half-Heusler ZrPtSn
functional: BEEF-vdW
lowest zone-center optical phonon frequency (negative if imaginary): 158.3 cm^-1